{"formula": "Ag2MgSnTe4", "sg": "I-42m", "xc": "r2SCAN+rVV10", "modulus of rigidity [GPa]": 12.2, "tensile modulus [GPa]": 33.3, "ν": 0.37, "density [g/cm³]": 5.46, "hydrostatic bulk modulus [GPa]": 42.8, "universal anisotropy index (5G_V/G_R + K_V/K_R − 6)": 1.1}
{"formula": "NiPdSn4", "sg": "P4/mmm", "xc": "DFT-r2SCAN", "modulus of rigidity [GPa]": 29.8, "tensile modulus [GPa]": 80.6, "ν": 0.35, "density [g/cm³]": 8.28, "hydrostatic bulk modulus [GPa]": 91.8, "universal anisotropy index (5G_V/G_R + K_V/K_R − 6)": 0.06}
{"formula": "ZrTi2NiPd3As4", "sg": "Pm", "xc": "DFT-r2SCAN", "modulus of rigidity [GPa]": 58.6, "tensile modulus [GPa]": 154, "ν": 0.32, "density [g/cm³]": 7.82, "hydrostatic bulk modulus [GPa]": 138, "universal anisotropy index (5G_V/G_R + K_V/K_R − 6)": 0.18}
{"formula": "Ca2Cu5Zn4", "sg": "Fmmm", "xc": "DFT-r2SCAN", "modulus of rigidity [GPa]": 31.2, "tensile modulus [GPa]": 82.7, "ν": 0.32, "density [g/cm³]": 5.97, "hydrostatic bulk modulus [GPa]": 76.7, "universal anisotropy index (5G_V/G_R + K_V/K_R − 6)": 0.49}
{"formula": "V8Mo3", "sg": "C2/m", "xc": "DFT-r2SCAN", "modulus of rigidity [GPa]": 42.1, "tensile modulus [GPa]": 118, "ν": 0.41, "density [g/cm³]": 7.58, "hydrostatic bulk modulus [GPa]": 213, "universal anisotropy index (5G_V/G_R + K_V/K_R − 6)": 3.4}
{"formula": "Nb3CuN", "sg": "Cmcm", "xc": "DFT-r2SCAN", "modulus of rigidity [GPa]": 81.8, "tensile modulus [GPa]": 219, "ν": 0.34, "density [g/cm³]": 8.38, "hydrostatic bulk modulus [GPa]": 222, "universal anisotropy index (5G_V/G_R + K_V/K_R − 6)": 1.3}
{"formula": "MgCu2Ge2", "sg": "I4/mmm", "xc": "DFT-r2SCAN", "modulus of rigidity [GPa]": 19, "tensile modulus [GPa]": 54}
{"formula": "CrZr3S6", "sg": "R-3", "xc": "DFT-r2SCAN", "modulus of rigidity [GPa]": 42.7, "tensile modulus [GPa]": 103, "ν": 0.20, "density [g/cm³]": 4.19, "hydrostatic bulk modulus [GPa]": 55.5, "universal anisotropy index (5G_V/G_R + K_V/K_R − 6)": 0.37}
{"formula": "CuScS2", "sg": "P3m1", "xc": "DFT-r2SCAN", "modulus of rigidity [GPa]": 41.0, "tensile modulus [GPa]": 107, "ν": 0.30, "density [g/cm³]": 3.96, "hydrostatic bulk modulus [GPa]": 90.9, "universal anisotropy index (5G_V/G_R + K_V/K_R − 6)": 0.47}
{"formula": "BaSb2S4", "sg": "Cmcm", "xc": "r2SCAN+rVV10", "modulus of rigidity [GPa]": 25.5, "tensile modulus [GPa]": 67.1, "ν": 0.32, "density [g/cm³]": 4.70, "hydrostatic bulk modulus [GPa]": 61.0, "universal anisotropy index (5G_V/G_R + K_V/K_R − 6)": 1.1}
{"formula": "Gd3FeO6", "sg": "Cmc21", "xc": "r2SCAN+U", "modulus of rigidity [GPa]": 60.4, "tensile modulus [GPa]": 159, "ν": 0.31, "density [g/cm³]": 7.45, "hydrostatic bulk modulus [GPa]": 142, "universal anisotropy index (5G_V/G_R + K_V/K_R − 6)": 0.38}
{"formula": "Ca2CoIn8", "sg": "P4/mmm", "xc": "DFT-r2SCAN", "modulus of rigidity [GPa]": 32, "tensile modulus [GPa]": 80}
{"formula": "Hf3GaO", "sg": "Cmcm", "xc": "DFT-r2SCAN", "modulus of rigidity [GPa]": 74, "tensile modulus [GPa]": 193}
{"formula": "Na6NiO4", "sg": "Cc", "xc": "r2SCAN+U", "modulus of rigidity [GPa]": 20, "tensile modulus [GPa]": 55}
{"formula": "Ti6Mo2Ge", "sg": "R-3", "xc": "DFT-r2SCAN", "modulus of rigidity [GPa]": 33, "tensile modulus [GPa]": 93}
{"formula": "Li2PbGeS4", "sg": "I-42m", "xc": "DFT-r2SCAN", "modulus of rigidity [GPa]": 20, "tensile modulus [GPa]": 51}